Calculated properties

Q: What does HISS give for Ti$_4$GeSiC$_2$ in P$\bar{6}$m2, hexagonal?
A: The theoretical band gap is 0.00 eV.

Task: estimate the DFT-HSE06 result for calcium palladium antimonide (Ca$_3$PdSb$_2$) in Pnma, orthorhombic.
Answer: theoretical band gap 0.61 eV

Task: estimate the DFT-HSE06 result for rubidium lead tantalum oxide (RbPb$_2$Ta$_3$O$_{10}$) in P4/mmm, tetragonal.
Answer: theoretical band gap 3.14 eV

Q: What does DFT-r2SCAN give for lithium calcium bromide (Li$_6$CaBr$_8$) in Fm$\bar{3}$m, cubic?
A: The theoretical band gap is 5.63 eV.